Computed values

compound; space group; case; theory; remark; barrier to splitting gaseous CH4 in RPBE [eV]; barrier to splitting adsorbed CH4 in RPBE [eV]; transition-state energy for splitting CH4 in RPBE [eV]
ZnGa5HfN7; Cm; (010) surface; RPBE; on (010), C next to Hf, H to Hf and N; 0.66; 0.85; 0.66